Calculated properties

At the G0W0@HSE06 level, Rb3ZnP2H [Cm, monoclinic] (start: HSE06) shows a lowest direct HSE06+G0W0 bandgap of 2.85 eV and a minimum direct gap minus fundamental gap (G0W0 on HSE06) of 0.41 eV.